[DFT-r2SCAN] Ra7BaPt (space group Immm): density = 5.40 g/cm3, cohesive energy Ec = 2.23 eV/atom, total density of states (TDOS) at EF = 0.65 per eV per atom
[DFT-PBEsol] zinc-blende AlP: density = 2.350 g/cm3, mean nearest-neighbour distance = 2.369 Å, lattice parameter a = 5.471 Å, average Al-site bond length (4 nearest neighbors) = 2.369 Å; vs measured: density 2.4 g/cm³ (cubic, 300 K), a = 5.45 Å (300 K)
[DFT-r2SCAN] Tl3Fe3V2O11 (space group P1, No. 1): density = 5.87 g/cm3, cohesive energy Ec = 4.99 eV/atom
[DFT-r2SCAN] BaPbTi2O6 (space group Pmm2, No. 25): density = 6.86 g/cm3, cohesive energy Ec = 6.10 eV/atom